DFT results

Formula & Symmetry & System & Functional & Remark & Result & expt. \\
\hline
cubic Ta & Im$\bar{3}$m, #229 & at 300 K & r2SCAN meta-GGA & metallic, and in good metals electrons carry most of the heat; the lattice part leaves out scattering by electrons, so may be too high & electronic thermal conductivity from the Wiedemann–Franz law at 300 K 51 W/(m K); κ$_{lat}$ 93 W/(m K); lattice contribution to thermal conductivity in the isotopically pure limit 93 W/(m K); lattice thermal conductivity of a polycrystal with 100 nm grains 45 W/(m K); lattice contribution to the thermal diffusivity 42 mm²/s; isochoric heat capacity per unit volume 2.23 MJ/(m³ K); anharmonic phonon linewidth as a percentage of phonon frequency (weighted by heat capacity) 0.25 & thermal conductivity 0.54 W/(cm K) (bcc (α)) \\
TaGe2 & P6222 & - & r2SCAN meta-GGA & metallic, and in good metals electrons carry most of the heat & electronic thermal conductivity from the Wiedemann–Franz law at 300 K 17 W/(m K); bulk-to-shear modulus ratio 1.40; longitudinal wave velocity 5.32 km s⁻¹; S-wave velocity V$_S$ 3.22 km s⁻¹; average speed of sound 3.56 km s⁻¹; Debye characteristic temperature 420 K; minimal lattice thermal conductivity (k$_{min}$) 1.0 W/(m K) & - \\
tetragonal La$_2$CuZnAl$_6$ intermetallic & P4mm, #99 & - & r2SCAN meta-GGA & metallic, and in good metals electrons carry most of the heat & electronic thermal conductivity from the Wiedemann–Franz law at 300 K 39 W/(m K); bulk-to-shear modulus ratio 1.49; longitudinal wave velocity 5.73 km s⁻¹; S-wave velocity V$_S$ 3.41 km s⁻¹; average speed of sound 3.77 km s⁻¹; Debye characteristic temperature 414 K; minimal lattice thermal conductivity (k$_{min}$) 0.95 W/(m K) & - \\
orthorhombic hafnium vanadium boride HfVB$_2$ & Amm2, #38 & - & r2SCAN meta-GGA & metallic, and in good metals electrons carry most of the heat & electronic thermal conductivity from the Wiedemann–Franz law at 300 K 45 W/(m K); bulk-to-shear modulus ratio 1.20; longitudinal wave velocity 6.98 km s⁻¹; S-wave velocity V$_S$ 4.39 km s⁻¹; average speed of sound 4.83 km s⁻¹; Debye characteristic temperature 647 K; minimal lattice thermal conductivity (k$_{min}$) 1.8 W/(m K) & - \\
cubic AgIn$_2$ intermetallic & Fm$\bar{3}$m, #225 & - & r2SCAN meta-GGA & metallic, and in good metals electrons carry most of the heat & electronic thermal conductivity from the Wiedemann–Franz law at 300 K 88 W/(m K); bulk-to-shear modulus ratio 3.19; longitudinal wave velocity 3.18 km s⁻¹; S-wave velocity V$_S$ 1.49 km s⁻¹; average speed of sound 1.68 km s⁻¹; Debye characteristic temperature 173 K; minimal lattice thermal conductivity (k$_{min}$) 0.41 W/(m K) & - \\
tetragonal Pd$_2$Be intermetallic & I4/mmm, #139 & - & r2SCAN meta-GGA & metallic, and in good metals electrons carry most of the heat & electronic thermal conductivity from the Wiedemann–Franz law at 300 K 210 W/(m K); bulk-to-shear modulus ratio 2.61; longitudinal wave velocity 5.28 km s⁻¹; S-wave velocity V$_S$ 2.66 km s⁻¹; average speed of sound 2.98 km s⁻¹; Debye characteristic temperature 384 K; minimal lattice thermal conductivity (k$_{min}$) 1.1 W/(m K) & - \\
monoclinic La$_5$Ru$_2$ intermetallic & C2/c, #15 & - & r2SCAN meta-GGA & metallic, and in good metals electrons carry most of the heat & electronic thermal conductivity from the Wiedemann–Franz law at 300 K 2.6 W/(m K); bulk-to-shear modulus ratio 2.82; longitudinal wave velocity 2.88 km s⁻¹; S-wave velocity V$_S$ 1.41 km s⁻¹; average speed of sound 1.59 km s⁻¹; Debye characteristic temperature 152 K; minimal lattice thermal conductivity (k$_{min}$) 0.33 W/(m K) & - \\
orthorhombic vanadium carbide V$_2$C & Pbcn, #60 & at 300 K & r2SCAN meta-GGA & metallic, and in good metals electrons carry most of the heat; the lattice part leaves out scattering by electrons, so may be too high & electronic thermal conductivity from the Wiedemann–Franz law at 300 K 15 W/(m K); grain-interior phonon thermal conductivity parallel to a at 100 nm grain size 27 W/(m K); phonon thermal conductivity in the b direction inside one 100 nm grain 23 W/(m K); intragrain lattice thermal conductivity along c for a grain size of 100 nm 31 W/(m K) & - \\
tetragonal SrAuAl$_3$ intermetallic & I4mm, #107 & - & r2SCAN meta-GGA & metallic, and in good metals electrons carry most of the heat & electronic thermal conductivity from the Wiedemann–Franz law at 300 K 57 W/(m K); bulk-to-shear modulus ratio 1.78; longitudinal wave velocity 4.76 km s⁻¹; S-wave velocity V$_S$ 2.70 km s⁻¹; average speed of sound 3.00 km s⁻¹; Debye characteristic temperature 322 K; minimal lattice thermal conductivity (k$_{min}$) 0.73 W/(m K) & - \\
tetragonal Nb$_2$MoZn intermetallic & P4/mmm, #123 & - & r2SCAN meta-GGA & metallic, and in good metals electrons carry most of the heat & electronic thermal conductivity from the Wiedemann–Franz law at 300 K 41 W/(m K); bulk-to-shear modulus ratio 2.35; longitudinal wave velocity 5.73 km s⁻¹; S-wave velocity V$_S$ 2.99 km s⁻¹; average speed of sound 3.34 km s⁻¹; Debye characteristic temperature 392 K; minimal lattice thermal conductivity (k$_{min}$) 1.0 W/(m K) & - \\
CrB-type NiB & - & at 300 K & r2SCAN meta-GGA & metallic, and in good metals electrons carry most of the heat; the lattice part leaves out scattering by electrons, so may be too high & electronic thermal conductivity from the Wiedemann–Franz law at 300 K 75 W/(m K); lattice thermal conductivity along the a axis 21 W/(m K); κ$_{lat}$ (b axis) 22 W/(m K); c-axis phonon thermal conductivity k$_{ph}$ 27 W/(m K) & thermal conductivity 22 W/(m K), thermal conductivity 21.9 W/(m K) \\
Zr2AuAl2 & P4/mbm & - & r2SCAN meta-GGA & metallic, and in good metals electrons carry most of the heat & electronic thermal conductivity from the Wiedemann–Franz law at 300 K 13 W/(m K); bulk-to-shear modulus ratio 1.49; longitudinal wave velocity 5.60 km s⁻¹; S-wave velocity V$_S$ 3.34 km s⁻¹; average speed of sound 3.70 km s⁻¹; Debye characteristic temperature 414 K; minimal lattice thermal conductivity (k$_{min}$) 0.97 W/(m K) & - \\
orthorhombic NbSn$_2$ intermetallic & Fddd, #70 & at 300 K & r2SCAN meta-GGA & metallic, and in good metals electrons carry most of the heat; the lattice part leaves out scattering by electrons, so may be too high & electronic thermal conductivity from the Wiedemann–Franz law at 300 K 5.6 W/(m K); lattice thermal conductivity along the a axis 2.2 W/(m K); κ$_{lat}$ (b axis) 2.5 W/(m K); c-axis phonon thermal conductivity k$_{ph}$ 1.9 W/(m K) & - \\
YScAl6 & P-6m2 & - & r2SCAN meta-GGA & metallic, and in good metals electrons carry most of the heat & electronic thermal conductivity from the Wiedemann–Franz law at 300 K 42 W/(m K); bulk-to-shear modulus ratio 1.66; longitudinal wave velocity 6.56 km s⁻¹; S-wave velocity V$_S$ 3.80 km s⁻¹; average speed of sound 4.21 km s⁻¹; Debye characteristic temperature 475 K; minimal lattice thermal conductivity (k$_{min}$) 1.1 W/(m K) & - \\
NbCo2B4 & Immm & - & r2SCAN meta-GGA & metallic, and in good metals electrons carry most of the heat & electronic thermal conductivity from the Wiedemann–Franz law at 300 K 93 W/(m K); bulk-to-shear modulus ratio 1.45; longitudinal wave velocity 9.02 km s⁻¹; S-wave velocity V$_S$ 5.40 km s⁻¹; average speed of sound 5.98 km s⁻¹; Debye characteristic temperature 876 K; minimal lattice thermal conductivity (k$_{min}$) 2.7 W/(m K) & - \\
monoclinic niobium selenide Nb$_2$Se & C2/m, #12 & - & r2SCAN meta-GGA & metallic, and in good metals electrons carry most of the heat & electronic thermal conductivity from the Wiedemann–Franz law at 300 K 6.7 W/(m K); bulk-to-shear modulus ratio 2.16; longitudinal wave velocity 5.15 km s⁻¹; S-wave velocity V$_S$ 2.75 km s⁻¹; average speed of sound 3.08 km s⁻¹; Debye characteristic temperature 345 K; minimal lattice thermal conductivity (k$_{min}$) 0.84 W/(m K) & - \\
tetragonal NbCuAl$_2$ intermetallic & P4/mmm, #123 & - & r2SCAN meta-GGA & metallic, and in good metals electrons carry most of the heat & electronic thermal conductivity from the Wiedemann–Franz law at 300 K 94 W/(m K); bulk-to-shear modulus ratio 1.55; longitudinal wave velocity 6.81 km s⁻¹; S-wave velocity V$_S$ 4.01 km s⁻¹; average speed of sound 4.45 km s⁻¹; Debye characteristic temperature 540 K; minimal lattice thermal conductivity (k$_{min}$) 1.4 W/(m K) & - \\
orthorhombic titanium oxide Ti$_6$O & Cmmm, #65 & - & r2SCAN meta-GGA & metallic, and in good metals electrons carry most of the heat & electronic thermal conductivity from the Wiedemann–Franz law at 300 K 17 W/(m K); bulk-to-shear modulus ratio 1.52; longitudinal wave velocity 7.24 km s⁻¹; S-wave velocity V$_S$ 4.29 km s⁻¹; average speed of sound 4.75 km s⁻¹; Debye characteristic temperature 574 K; minimal lattice thermal conductivity (k$_{min}$) 1.5 W/(m K) & - \\
cubic WRu$_3$ intermetallic & Pm$\bar{3}$m, #221 & - & r2SCAN meta-GGA & metallic, and in good metals electrons carry most of the heat & electronic thermal conductivity from the Wiedemann–Franz law at 300 K 65 W/(m K); bulk-to-shear modulus ratio 1.87; longitudinal wave velocity 6.31 km s⁻¹; S-wave velocity V$_S$ 3.53 km s⁻¹; average speed of sound 3.93 km s⁻¹; Debye characteristic temperature 484 K; minimal lattice thermal conductivity (k$_{min}$) 1.3 W/(m K) & - \\
orthorhombic platinum germanide PtGe$_2$ & Pnnm, #58 & - & r2SCAN meta-GGA & metallic, and in good metals electrons carry most of the heat & electronic thermal conductivity from the Wiedemann–Franz law at 300 K 27 W/(m K); bulk-to-shear modulus ratio 2.07; longitudinal wave velocity 4.44 km s⁻¹; S-wave velocity V$_S$ 2.41 km s⁻¹; average speed of sound 2.69 km s⁻¹; Debye characteristic temperature 307 K; minimal lattice thermal conductivity (k$_{min}$) 0.76 W/(m K) & - \\
Mn3Sn2 & Pnma & at 300 K & r2SCAN meta-GGA & metallic, and in good metals electrons carry most of the heat; the lattice part leaves out scattering by electrons, so may be too high & electronic thermal conductivity at 300 K from the Wiedemann–Franz law (PBEsol) 5.6 W/(m K); κ$_{lat}$ 2.0 W/(m K); lattice contribution to thermal conductivity in the isotopically pure limit 2.0 W/(m K); lattice thermal conductivity of a polycrystal with 100 nm grains 1.5 W/(m K); lattice contribution to the thermal diffusivity 0.94 mm²/s; isochoric heat capacity per unit volume 2.14 MJ/(m³ K); anharmonic phonon linewidth as a percentage of phonon frequency (weighted by heat capacity) 2.1 & - \\
YRu & Pm-3m & - & r2SCAN meta-GGA & metallic, and in good metals electrons carry most of the heat & electronic thermal conductivity from the Wiedemann–Franz law at 300 K 140 W/(m K); bulk-to-shear modulus ratio 2.37; longitudinal wave velocity 4.80 km s⁻¹; S-wave velocity V$_S$ 2.49 km s⁻¹; average speed of sound 2.79 km s⁻¹; Debye characteristic temperature 309 K; minimal lattice thermal conductivity (k$_{min}$) 0.75 W/(m K) & - \\
orthorhombic TiTaNb$_6$ intermetallic & Amm2, #38 & - & r2SCAN meta-GGA & metallic, and in good metals electrons carry most of the heat & electronic thermal conductivity from the Wiedemann–Franz law at 300 K 16 W/(m K); bulk-to-shear modulus ratio 4.94; longitudinal wave velocity 4.83 km s⁻¹; S-wave velocity V$_S$ 1.93 km s⁻¹; average speed of sound 2.19 km s⁻¹; Debye characteristic temperature 249 K; minimal lattice thermal conductivity (k$_{min}$) 0.71 W/(m K) & - \\
B2 LuZn & Pm$\bar{3}$m, #221 & - & r2SCAN meta-GGA & metallic, and in good metals electrons carry most of the heat & electronic thermal conductivity from the Wiedemann–Franz law at 300 K 37 W/(m K); bulk-to-shear modulus ratio 1.67; longitudinal wave velocity 3.75 km s⁻¹; S-wave velocity V$_S$ 2.16 km s⁻¹; average speed of sound 2.40 km s⁻¹; Debye characteristic temperature 261 K; minimal lattice thermal conductivity (k$_{min}$) 0.60 W/(m K) & - \\
tetragonal scandium nickel phosphide Sc$_2$Ni$_3$P$_4$ & P$\bar{4}$m2, #115 & - & r2SCAN meta-GGA & metallic, and in good metals electrons carry most of the heat & electronic thermal conductivity from the Wiedemann–Franz law at 300 K 25 W/(m K); bulk-to-shear modulus ratio 1.82; longitudinal wave velocity 7.16 km s⁻¹; S-wave velocity V$_S$ 4.03 km s⁻¹; average speed of sound 4.48 km s⁻¹; Debye characteristic temperature 555 K; minimal lattice thermal conductivity (k$_{min}$) 1.5 W/(m K) & - \\
YRuGa5 & P4/mmm & - & r2SCAN meta-GGA & metallic, and in good metals electrons carry most of the heat & electronic thermal conductivity from the Wiedemann–Franz law at 300 K 35 W/(m K); bulk-to-shear modulus ratio 1.74; longitudinal wave velocity 4.92 km s⁻¹; S-wave velocity V$_S$ 2.81 km s⁻¹; average speed of sound 3.12 km s⁻¹; Debye characteristic temperature 354 K; minimal lattice thermal conductivity (k$_{min}$) 0.85 W/(m K) & - \\
orthorhombic SrPdZn intermetallic & Pnma, #62 & - & r2SCAN meta-GGA & metallic, and in good metals electrons carry most of the heat & electronic thermal conductivity from the Wiedemann–Franz law at 300 K 47 W/(m K); bulk-to-shear modulus ratio 2.45; longitudinal wave velocity 3.75 km s⁻¹; S-wave velocity V$_S$ 1.93 km s⁻¹; average speed of sound 2.16 km s⁻¹; Debye characteristic temperature 229 K; minimal lattice thermal conductivity (k$_{min}$) 0.54 W/(m K) & - \\
hexagonal strontium palladium phosphide SrPdP & P6$_3$/mmc, #194 & - & r2SCAN meta-GGA & metallic, and in good metals electrons carry most of the heat & electronic thermal conductivity from the Wiedemann–Franz law at 300 K 28 W/(m K); bulk-to-shear modulus ratio 2.21; longitudinal wave velocity 4.78 km s⁻¹; S-wave velocity V$_S$ 2.54 km s⁻¹; average speed of sound 2.84 km s⁻¹; Debye characteristic temperature 302 K; minimal lattice thermal conductivity (k$_{min}$) 0.70 W/(m K) & - \\
Ti5Si3 & P63/mcm & at 300 K & r2SCAN meta-GGA & metallic, and in good metals electrons carry most of the heat; the lattice part leaves out scattering by electrons, so may be too high & electronic thermal conductivity from the Wiedemann–Franz law at 300 K 16 W/(m K); lattice thermal conductivity along the a axis 14 W/(m K); κ$_{lat}$ (b axis) 14 W/(m K); c-axis phonon thermal conductivity k$_{ph}$ 19 W/(m K) & thermal conductivity 15.2 W/(m K) (298 K) \\
Ta2NbSi6 & C222 & - & r2SCAN meta-GGA & metallic, and in good metals electrons carry most of the heat & electronic thermal conductivity from the Wiedemann–Franz law at 300 K 24 W/(m K); bulk-to-shear modulus ratio 1.24; longitudinal wave velocity 7.09 km s⁻¹; S-wave velocity V$_S$ 4.43 km s⁻¹; average speed of sound 4.88 km s⁻¹; Debye characteristic temperature 596 K; minimal lattice thermal conductivity (k$_{min}$) 1.5 W/(m K) & - \\
Ag2Au3 & I4/mmm & - & r2SCAN meta-GGA & metallic, and in good metals electrons carry most of the heat & electronic thermal conductivity from the Wiedemann–Franz law at 300 K 240 W/(m K); bulk-to-shear modulus ratio 5.13; longitudinal wave velocity 3.30 km s⁻¹; S-wave velocity V$_S$ 1.30 km s⁻¹; average speed of sound 1.47 km s⁻¹; Debye characteristic temperature 169 K; minimal lattice thermal conductivity (k$_{min}$) 0.49 W/(m K) & - \\
NiAs-type NiSb & - & - & r2SCAN meta-GGA & metallic, and in good metals electrons carry most of the heat & electronic thermal conductivity from the Wiedemann–Franz law at 300 K 88 W/(m K); bulk-to-shear modulus ratio 2.12; longitudinal wave velocity 4.83 km s⁻¹; S-wave velocity V$_S$ 2.60 km s⁻¹; average speed of sound 2.90 km s⁻¹; Debye characteristic temperature 335 K; minimal lattice thermal conductivity (k$_{min}$) 0.84 W/(m K) & - \\